First-principles data

1. RuNi₃Sc₄ (No. 123): r2SCAN absorptive part of the interband relative permittivity at 0.5 eV 62, absorptive part of the interband relative permittivity at 0.75 eV 45, absorptive part of the interband relative permittivity at 1 eV 26, absorptive part of the interband relative permittivity at 1.25 eV 13, absorptive part of the interband relative permittivity at 1.5 eV 11, absorptive part of the interband relative permittivity at 2 eV 8.7
2. Rb3ScNp2S6 (C2/m): r2SCAN+rVV10 magnetic moment 0.67 μB per atom
3. V₂ZnCaO₆ (No. 2): r2SCAN+U magnetic moment 0.20 μB per atom
4. cubic trisodium antimonide: r2SCAN+rVV10 calculated density 3.09 g/cm^3, cohesive energy per atom 2.09 eV atom⁻¹; vs measured: Na3Sb (Na3As type, P63/mmc): density = 2.67 g/cm³
5. Al₁₀Ga₂BeZn₅O₂₄ (No. 5): a search for surface states (r2SCAN) theoretical energy range of the band gap covered by surface states 0.65 eV, theoretical energy by which filled surface states extend into the bandgap 0.46 eV, theoretical extent of unoccupied surface states into the band gap 0.19 eV
6. TiSi₂O₆ (No. 136): TASK TASK-calculated energy separation between the lowest direct gap and the fundamental gap 0.00 eV
7. GaAgZn₂ (No. 123): r2SCAN+rVV10 (remark: doubtful) ⟨v_F⟩ 11.60 10⁵ m/s
8. Fddd RuAl2(111) on P213 RuSi(100): r2SCAN+rVV10 interfacial work of separation 3.39 J/m2, smallest cross-interface atomic separation 2.39 Å, interface dipole -0.359 eV
9. β-niobium subcarbide: r2SCAN density of states at the Fermi energy 0.37 per eV per atom
10. ZrTi3Pd2 (P4mm): r2SCAN unscreened Drude plasma frequency ħω_p 3.74 eV, unscreened plasma energy (minimum over polarisation directions) 2.89 eV, energy of the lowest plasmon mode 11.97 eV, negative of the ratio of the real to the imaginary part of the permittivity at 633 nm 0.25, α_s (opaque sample) 38 %, luminous transmittance T_lum for a 10 nm thin film 17 %
11. EuK₂IO₆ (No. 225): r2SCAN CBM effective mass 4.60 m_0
12. C₈H₈BrNTe₂ (No. 4): MACE-MPA-0 (machine-learned potential) (remark: doubtful: it includes the strain energy of another functional's geometry) ΔH_f 0.01 eV atom⁻¹
13. Sb₂Se₂Te (No. 166), +2% uniaxial strain along [0001]: B3LYP+SOC theoretical E_gap 1.10 eV
14. LaTe₂ (lanthanum ditelluride) (No. 28), electrons in the conduction band: r2SCAN with spin–orbit coupling (remark: The undoped crystal's own electrons and holes change the coefficient by 10 μV/K or more up to 10²⁰ per cm³ at 300 K, up to 10²⁰ at 600 K and up to 10²¹ at 900 K, and the second set's often at heavier doping and lower temperature too. Those values, of which some even have their sign reversed, hang on the overlap, and on giving electrons and holes the same relaxation time. r2SCAN can close a real gap. HSE06 gives these bands no gap) S (600 K, doping 1e+18 cm⁻³) 75 uV/K, S (600 K, doping 1e+19 cm⁻³) 73 uV/K, S (600 K, doping 1e+20 cm⁻³) 45 uV/K, S (600 K, doping 1e+21 cm⁻³) -60 uV/K
15. Ba₂LiSi₃ (No. 70): HSE06 with spin–orbit coupling S_a (undoped, 300 K) -518 uV/K, S_a (undoped, 600 K) -217 uV/K, S_a (undoped, 900 K) -148 uV/K, b-axis Seebeck coefficient α_b (undoped, T = 300 K) -292 uV/K, b-axis Seebeck coefficient α_b (undoped, T = 600 K) -117 uV/K, b-axis Seebeck coefficient α_b (undoped, T = 900 K) -63 uV/K
16. PdPrSb (No. 194): r2SCAN Pr 5d orbital occupancy per atom 2.1, occupied Pr 5d band center relative to the Fermi level -2.86 eV, Pd 4d orbital occupancy per atom 9.4, occupied Pd 4d band center relative to the Fermi level -3.42 eV, Sb 5s orbital occupancy per atom 1.5, occupied Sb 5s band center relative to the Fermi level -10.18 eV
17. RhNi₁₅Sr₁₆O₄₈ (No. 8): r2SCAN+U (remark: the magnetic order is undecided) largest local moment 0.57 μ_B, magnetisation μ_0M 0.01 T, min(E_non-FM) − E_FM 1 meV per magnetic atom
18. CrTiSi (No. 62): r2SCAN absolute value of eQV_zz/h at the chromium nucleus 7.66 MHz, position of the highest-frequency peak in the chromium NQR spectrum 4.28 MHz, V_zz(Si) -1.03 ×10²¹ V/m², electric field gradient asymmetry η at the silicon nucleus 0.45
19. LaIr2Zn2 (I4/mmm): r2SCAN ΔH_f -0.54 eV atom⁻¹
20. Sn₃Ti₅B (No. 193): r2SCAN V_zz(Sn) -15.4 ×10²¹ V/m², electric field gradient asymmetry η at the tin nucleus 0.60, V_zz(B) 0.48 ×10²¹ V/m², electric field gradient asymmetry η at the boron nucleus 0.00, absolute value of eQV_zz/h at the boron nucleus 0.474 MHz, position of the highest-frequency peak in the boron NQR spectrum 0.237 MHz
21. Sr₃BaSbBr₅ (No. 44): PBEsol static k value 9.3
22. PaK₃O₄ (No. 65): r2SCAN theoretical smallest direct gap 3.53 eV, theoretical E_gap with SO coupling 3.29 eV
23. FeSr₂As₂O₆ (No. 12): r2SCAN+U ΔH_f -2.08 eV atom⁻¹
24. SrTa2O6 (Pnma): HSE06 static k value 49.0; vs measured: SrTa2O6 (phase not stated): static permittivity = 110
25. c-boron nitride, S-for-N substitution paired with a Si-for-B substitution (S_{N}–Si_{B}): HSE06 (+2/+1) charge transition level above the VBM 4.23 eV, (+2/+1) charge transition level below the CBM 1.57 eV, (+1/0) charge transition level above the VBM 4.67 eV, (+1/0) charge transition level below the CBM 1.12 eV
26. InPtMg (No. 216), (110)-oriented surface, 11.1 Å film: mBEEF (remark: doubtful: it includes the strain energy of another functional's geometry) surface energy per unit area 0.96 J/m2
27. Ti₂SrBaN₄ (No. 99): HSE06 with spin–orbit coupling S_a (undoped, 900 K) -500 uV/K
28. ScSe (scandium monoselenide) (No. 194): r2SCAN wavelength of the reflectance dip 400 nm, reflectivity at the dip 20 %
29. PbMnTeO₆ (No. 149), (112̄0)-oriented surface, 5.1 Å film: PBEsol+SOC (remark: not the ground state; doubtful: it includes the strain energy of another functional's geometry) surface energy per unit area 1.00 J/m2
30. RhNbTa₄ (No. 65): r2SCAN density of states at the Fermi energy including spin-orbit interaction 0.51 per eV per atom, E_coh with spin-orbit coupling 7.19 eV atom⁻¹
31. SrY2H8 (Immm): r2SCAN V_zz(Sr) -2.04 ×10²¹ V/m², electric field gradient asymmetry η at the strontium nucleus 0.74, absolute value of eQV_zz/h at the strontium nucleus 15.0 MHz, position of the highest-frequency peak in the strontium NQR spectrum 2.39 MHz, V_zz(Y) -3.73 ×10²¹ V/m², electric field gradient asymmetry η at the yttrium nucleus 0.20
32. ordered Hf₀.₂₅Zr₀.₇₅ (No. 194): PBEsol magnetic moment 0.00 μB per atom